First-principles data

r2SCAN+U run on Rb2ScV3F12 [R-3m] finished: local magnetic moment on V = 2.02 Bohr magnetons
DFT (r2SCAN) run on MnFeZn [I4mm] finished: local magnetic moment on Mn = 3.63 Bohr magnetons, local magnetic moment on Fe = 2.86 Bohr magnetons, local magnetic moment on Zn = -0.09 Bohr magnetons
r2SCAN+U run on TlCeNiF6 [P-31c] finished: local magnetic moment on Ce = 0.94 Bohr magnetons, local magnetic moment on Ni = 1.75 Bohr magnetons
r2SCAN+rVV10 run on Tl2HgNpCl8 [P2/m] finished: local magnetic moment on Np = 2.86 Bohr magnetons
DFT (r2SCAN) run on FeRh2Pt [Pmm2] finished: local magnetic moment on Fe = 3.36 Bohr magnetons, local magnetic moment on Pt = 0.26 Bohr magnetons
DFT (r2SCAN) run on Sr3ReO6 [P2_1/c] finished: local magnetic moment on Re = 0.43 Bohr magnetons
DFT (r2SCAN) run on Sr3Rh2O7 [I4/mmm] finished: local magnetic moment on Rh = 0.58 Bohr magnetons
r2SCAN+U run on Rb2LiNpCl6 [C2/m] finished: local magnetic moment on Np = 3.69 Bohr magnetons
r2SCAN+U+rVV10 run on KVBrCl4 [C2/m] finished: local magnetic moment on V = 0.93 Bohr magnetons
DFT (r2SCAN) run on Ba8Ni2Ag [C2/m] finished: local magnetic moment on Ni = 0.04 Bohr magnetons
DFT (r2SCAN) run on U2AsON [P3m1] finished: local magnetic moment on As = -0.13 Bohr magnetons, local magnetic moment on O = -0.05 Bohr magnetons, local magnetic moment on N = -0.13 Bohr magnetons
r2SCAN+rVV10 run on C14H14CuN4O8 [P-1] finished: local magnetic moment on Cu = 0.66 Bohr magnetons